DFT-LDA gives Ti3Mo5 in P4/mmm (+1.2% biaxial strain in the (110) plane) a calculated band gap of 0.00 eV.
rVV10 predicts that a sheet of SnZnSe₂ in P6₃mc, hexagonal (1 layer) (remark: doubtful) has a surface EA of 5.03 eV.
DFT (PBEsol) gives ordered Cd₀.₆Hg₀.₄S in I-4m2, tetragonal a lowest optical phonon frequency at Γ (imaginary shown as negative) of 24.82 1/cm.
r2SCAN and HSE06 predicts that Gd₃CuO₆ in P-1, triclinic has a highest LO frequency of the IR-active modes of 677 1/cm.
B3LYP gives NaClO3 in P213 a calculated band gap of 7.81 eV.
r2SCAN+rVV10 predicts that RbKGeSe₂S in C2/m, monoclinic has a mean Bader atomic volume of rubidium of 29.3 Å^3, a mean Bader atomic volume of potassium of 22.1 Å^3, a mean Bader atomic volume of germanium of 15.1 Å^3, a mean Bader atomic volume of selenium of 40.0 Å^3 and a mean Bader atomic volume of sulfur of 38.1 Å^3.
r2SCAN meta-GGA predicts that BaYPt₁₀ in Pmmm, orthorhombic has a Vzz(Ba) of 10.8 ×10²¹ V/m², a Ba quadrupolar asymmetry parameter ηQ of 0.06, a magnitude of e²qQ/h at the Ba site of 61.6 MHz, a highest NQR transition frequency for Ba of 30.8 MHz, a Vzz(Y) of 9.99 ×10²¹ V/m² and an Y quadrupolar asymmetry parameter ηQ of 0.17.
DFT-LDA predicts that cubic SrTiO₃ has a bulk modulus of 201 GPa. Measurements on it find a bulk modulus of 174.1 GPa (adiabatic).